Simulation summary

Task: estimate the r2SCAN result for TiNb2S4 [C2/m].
Answer: shortest Nb–S bond length 2.45 Å and shortest Ti–S bond length 2.45 Å

Q: What does r2SCAN+rVV10 with HSE06 band edges give for InP(110) [F-43m] covered by Sr2SnS4(100) [Ama2]?
A: The valence band step from InP to Sr2SnS4 is -1.58 eV and the conduction band step from InP to Sr2SnS4 is 0.622 eV.

Task: estimate the r2SCAN result for Sc3Rh5B2 [P4/mbm].
Answer: optical dielectric constant (real part, 633 nm) -0.08 and imaginary part of the dielectric function at 633 nm 16

Task: estimate the r2SCAN+U result for Bi2FeGaO6 [Cm].
Answer: convex hull distance ΔE_hull 21 meV atom⁻¹, crystal density 7.97 g/cc and formation energy with SOC -1.549 eV atom⁻¹

Q: What does r2SCAN give for chalcopyrite-type LiPN2 (T/K = 300)?
A: The phononic part of the thermal conductivity is 44 W/m-K, the lattice thermal conductivity without isotope scattering is 46 W/m-K, the phonon thermal conductivity for a grain size of 100 nm is 23 W/m-K, the lattice component of thermal diffusivity is 17 mm²/s, the volumetric heat capacity at constant volume is 2.55 MJ/(m³ K) and the Cv-weighted anharmonic phonon linewidth as % of frequency is 0.51.

Q: What does r2SCAN give for Pt10CdIn [Cmmm] ((1+1) SL) (remark: doubtful: the average over energy may be far from the value at the Fermi level itself, and can even change the other way)?
A: The DOS within ~0.4 eV of EF is 0.811 states/eV per atom.

Q: What does r2SCAN+rVV10 give for CeCd2I8 [C2/m]?
A: The convex hull distance ΔE_hull is 106 meV atom⁻¹, the cohesive energy Ec is 2.58 eV atom⁻¹, the crystal density is 4.97 g/cc and the formation energy with SOC is -0.882 eV atom⁻¹.

Task: estimate the HSE12s result for ordered Hg0.75Zn0.25Se [I-42m].
Answer: cell volume per atom 28 Å³ per atom

Task: estimate the r2SCAN result for ScMg2Au8 [C2/m].
Answer: ρλ along the worst axis 17.6 ×10⁻¹⁶ Ω m²

Q: What does r2SCAN give for MgRh2Si [Fm-3m]?
A: The reflectance dip wavelength is 400 nm and the reflectivity at the dip wavelength is 35 %.

Q: What does r2SCAN give for Ag2Ga2GeO6 [C2/m]?
A: The mean on-site force constant Φii of Ag is 129 N/m, the mean on-site force constant Φii of Ga is 286 N/m, the mean on-site force constant Φii of Ge is 424 N/m and the mean on-site force constant Φii of O is 241 N/m.

Task: estimate the r2SCAN result for TaW2MoB4 [Pmm2].
Answer: Vzz at the Ta nucleus -1.67 ×10²¹ V/m², EFG asymmetry (Ta) 0.57, Ta quadrupolar coupling magnitude 128 MHz, Ta NQR frequency ν_NQR (highest line) 26.5 MHz, Vzz at the Mo nucleus 2.56 ×10²¹ V/m² and EFG asymmetry (Mo) 0.50

Task: estimate the r2SCAN result for Mg3Zr3N [Fd-3m] (remark: the magnetic order is undecided).
Answer: net spin moment 0.1 μ_B/atom

Task: estimate the PBEsol result for Ge_Al (site 4 of 6) in Al6P3AsSb2 [P3m1] (on 1 of 18 sublattice sites) (remark: doubtful).
Answer: substitutional energy 1.0 eV

Q: What does r2SCAN give for Cu3Ag [Pmm2]?
A: The cell volume per atom is 13 Å³ per atom.

Task: estimate the r2SCAN result for Ba2Ru3O8 [C2/m].
Answer: formation energy from the elements -1.8 eV atom⁻¹